Calculations on TaNi2Se3 (P21/m, #11) with r2SCAN+rVV10 yield a mean atoms-in-molecules (AIM) charge on Ni of 0.09 e, a mean atoms-in-molecules (AIM) charge on Ta of 1.64 e and a mean atoms-in-molecules (AIM) charge on Se of -0.61 e.
With DFT-r2SCAN, we obtain for Ca4MgSn3 (I4/mcm) a B0 of 40 GPa.
Calculations on CsAu2SbSe4 (I222) with r2SCAN+rVV10 yield an electron effective mass along the a axis of 0.78 m0, an electron effective mass along [001] of 0.85 m0 and an electron effective mass along b of 0.99 m0.
With DFT-r2SCAN, we obtain for CsCd(SCN)3 (P21/c) a B0 of 12 GPa.
Calculations on n-type conduction in GaGeSe (R-3m, #166) with HSE06+SOC yield a maximum power factor divided by relaxation time at 600 K of 28 ×10¹⁰ W/(m K² s) and a maximum power factor divided by relaxation time at 900 K of 48 ×10¹⁰ W/(m K² s).
With DFT-r2SCAN, we obtain for Sc8P3NSe3 (R-3m, #166) an EFG Vzz (Se) of 3.19 ×10²¹ V/m² and a Se quadrupolar asymmetry parameter ηQ of 0.20.
Calculations on lanthanum monosilicate (C2/c, #15) with r2SCAN+SOC yield a VB spin splitting of 0.00 meV, a valence-band linear Rashba/Dresselhaus spin-splitting coefficient of 0.00 eV Å, a conduction-electron spin splitting of 0.00 meV and a spin-splitting parameter α of the conduction band of 0.00 eV Å.
Calculations on Ag2In2S3Se (C2, #5) with DFT-HSE06 (remark: without LO-TO splitting) yield a highest Γ-point phonon frequency of 323 1/cm.